{"formula": "Ca3 F2 N2 Sr1", "sg": "R-3m", "xc": "DD-RSH-CAM", "bandgap calculated with the DD-RSH-CAM functional [eV]": 3.75}